First-principles data

Compound & Space group & System & experiment & Theory & Result \\
\hline
tetragonal Pt₂Cu₃Al₅ & P4/mmm & under uniaxial strain of +1.2% in the [110] direction & - & r2SCAN & volume 14 Å3/atom \\
triclinic CaZnMn(AsO₄)₂(OH)·H₂O & P1 & - & - & r2SCAN+U & magnetic moment per atom 0.0 μB per atom \\
trigonal LiAgPdBr₆ & P3̄1c & - & - & r2SCAN+rVV10 & volume 25 Å3/atom \\
trigonal LiGaThCl₆ & P3̄1c & - & - & r2SCAN+rVV10 & electron occupation of the 4s subshell per gallium atom 2.0; barycentre of the filled part of the Ga 4s band referenced to the valence band edge E_v -2.44 eV; electron occupation of the 4p subshell per gallium atom 0.8; electron occupation of the 6d subshell per thorium atom 2.0; electron occupation of the 5f subshell per thorium atom 0.6; barycentre of the filled part of the Th 5f band referenced to the valence band edge E_v -2.24 eV \\
A15 Nb₃Os & - & Os-189 Moessbauer spectrometry & - & r2SCAN & Os isomer shift relative to a ¹⁸⁹Ir source -1.44 mm/s; Os quadrupole coupling constant 0.00 mm/s \\
Sr2CoF6 & P21/c & - & - & HSE06 & calculated band-gap energy 5.1 eV \\
tetragonal Y₂MgNi₂ & P4/mbm & - & - & r2SCAN & V_zz(Y) 4.50 ×10²¹ V/m²; yttrium electric field gradient (EFG) asymmetry parameter 0.09; V_zz(Mg) 0.82 ×10²¹ V/m²; magnesium electric field gradient (EFG) asymmetry parameter 0.00; Mg NQCC (absolute value) 3.92 MHz; position of the highest-frequency peak in the magnesium NQR spectrum 1.18 MHz \\
tetragonal NiTeO₄ & I4₁md & - & - & r2SCAN+U & magnetic moment per atom 0.0 μB per atom \\
orthorhombic HgZn₂S₃ & Fdd2 & p-type conduction & - & HSE06 with spin–orbit coupling & Seebeck coefficient α for a doping density of 1e+18/cm³ at 900 K 721 uV/K; Seebeck coefficient α for a doping density of 1e+19/cm³ at 900 K 522 uV/K; Seebeck coefficient α for a doping density of 1e+20/cm³ at 900 K 326 uV/K; Seebeck coefficient α for a doping density of 1e+21/cm³ at 900 K 145 uV/K \\
CuGaO2 & Pna21 & -1.6% biaxial strain in the (010) plane & - & HSE06 & distance from Cu to its farthest first-shell neighbor 2.296 Å; strain along the (010) plane normal 1.945 % \\
tetragonal MnPt₆Zn & P4/mmm & - & - & r2SCAN & compression modulus 231 GPa \\
karelianite (V₂O₃) & - & (112̄0) surface & V2O3 (R-3c): work function = 4.9 eV (photoemission spectroscopy) & r2SCAN & electron work function 4.3 eV \\
orthorhombic ZnTa₂O₆ & Pbcn & neutral vacancy on the O sublattice, lattice site 8d, (x, y, z) = (0.22, 0.46, 0.57), μ_O at the O-rich limit & - & r2SCAN & unrelaxed E_form 6.23 eV; ΔM_tot 0.0 Bohr magnetons \\
trigonal FeCo₈ & P3̄1m & - & - & r2SCAN & theoretical density 8.90 g/cm³; cohesive energy (E_coh) 4.72 eV/atom; DOS at the Fermi level 0.67 per eV per atom \\
triclinic Ag₂InSn₂ & P1̄ & - & - & r2SCAN & density of states at the Fermi level with spin-orbit coupling 0.30 per eV per atom \\
rhombohedral SiAsTe₃ & R3̄ & p-type conduction & - & HSE06 with spin–orbit coupling & peak τ-scaled power factor σS²/τ at room temperature 12 ×10¹⁰ W/(m K² s); peak τ-scaled power factor σS²/τ at 600 K 26 ×10¹⁰ W/(m K² s); peak τ-scaled power factor σS²/τ at 900 K 40 ×10¹⁰ W/(m K² s) \\